{"formula": "AlOCl/PdSe2 vdW heterojunction", "xc": "r2SCAN+rVV10", "interface binding energy [meV Å⁻²]": 10.6, "vdW gap width [Å]": 3.34, "interface dipole [eV]": -0.119}
{"formula": "Ca5ZnO6", "sg": "C2/m, monoclinic", "xc": "r2SCAN meta-GGA", "average Ca Bader charge [e]": 1.52, "average Zn Bader charge [e]": 1.24, "average O Bader charge [e]": -1.48}
{"formula": "ordered GeS0.125Se0.25Te0.625", "sg": "Pm, monoclinic", "xc": "HSE06 hybrid DFT", "calculated max. energy gap near E_F [eV]": 0.599, "calculated electronic gap between occupied and empty levels [eV]": 0.599}
{"formula": "γ-Sr2GeSe4", "xc": "r2SCAN+rVV10", "main component V_zz of the EFG tensor at Ge [×10²¹ V/m²]": 1.37, "Ge-site field-gradient asymmetry parameter": 0.63, "unsigned quadrupole coupling constant (QCC) of Ge [MHz]": 6.51, "highest NQR transition frequency for Ge [MHz]": 1.05}